formula  symmetry  functional  result
Nb3Co2Si  Fd-3m  r2SCAN  asymmetry parameter of the electric field gradient at Si 0.00
Rb<sub>4</sub>KCd<sub>3</sub>F<sub>12</sub>  Im-3m  r2SCAN  asymmetry parameter of the electric field gradient at Cd 0.00
matlockite-type BaHCl  -  r2SCAN  asymmetry parameter of the electric field gradient at Cl 0.00; magnitude of e²qQ/h at the Cl site 1.90 MHz; highest nuclear quadrupole resonance frequency of chlorine 0.951 MHz
Ti<sub>3</sub>CoAu  Cmcm  r2SCAN  asymmetry parameter of the electric field gradient at Co 0.28
L11 CoPt  -  r2SCAN  asymmetry parameter of the electric field gradient at Co 0.00
ZnCoAl<sub>4</sub>O<sub>8</sub>  F-43m  r2SCAN+U  asymmetry parameter of the electric field gradient at Al 0.00; magnitude of e²qQ/h at the Al site 3.28 MHz; highest nuclear quadrupole resonance frequency of aluminum 0.984 MHz
HfMnPt<sub>2</sub>  P4/mmm  r2SCAN  asymmetry parameter of the electric field gradient at Hf 0.00
double perovskite Ca2FeMoO6  -  r2SCAN+U  asymmetry parameter of the electric field gradient at Ca 0.33; asymmetry parameter of the electric field gradient at Fe 0.15
AuZr2S4  Fd-3m  r2SCAN  asymmetry parameter of the electric field gradient at S 0.00; magnitude of e²qQ/h at the S site 7.85 MHz; highest nuclear quadrupole resonance frequency of sulfur 3.92 MHz
Sc<sub>3</sub>Au<sub>4</sub>Ge<sub>2</sub>Si<sub>2</sub>  Immm  r2SCAN  asymmetry parameter of the electric field gradient at Ge 0.99; magnitude of e²qQ/h at the Ge site 26.5 MHz; highest nuclear quadrupole resonance frequency of germanium 4.04 MHz; silicon electric field gradient (V<sub>zz</sub>) 2.19 ×10²¹ V/m²; asymmetry parameter of the electric field gradient at Si 0.59
HfAuGa<sub>2</sub>  P4/mmm  r2SCAN  asymmetry parameter of the electric field gradient at Hf 0.00; gallium electric field gradient (V<sub>zz</sub>) 9.19 ×10²¹ V/m²; asymmetry parameter of the electric field gradient at Ga 0.09
WFeRhIr  I-4m2  r2SCAN  asymmetry parameter of the electric field gradient at W 0.00; iron electric field gradient (V<sub>zz</sub>) 3.52 ×10²¹ V/m²; asymmetry parameter of the electric field gradient at Fe 0.00; rhodium electric field gradient (V<sub>zz</sub>) 2.08 ×10²¹ V/m²; asymmetry parameter of the electric field gradient at Rh 0.00
TiVW  P4/nmm  r2SCAN  asymmetry parameter of the electric field gradient at W 0.00
LaMgIrIn<sub>3</sub>  Pmma  r2SCAN  asymmetry parameter of the electric field gradient at La 0.98; magnitude of e²qQ/h at the La site 36.5 MHz; highest nuclear quadrupole resonance frequency of lanthanum 7.01 MHz; magnesium electric field gradient (V<sub>zz</sub>) -3.90 ×10²¹ V/m²; asymmetry parameter of the electric field gradient at Mg 0.05
Cs<sub>3</sub>SbTe<sub>4</sub>  I-43m  r2SCAN+rVV10  asymmetry parameter of the electric field gradient at Te 0.00
BaNi<sub>3</sub>P<sub>3</sub>  Pm-3n  r2SCAN  asymmetry parameter of the electric field gradient at P 0.00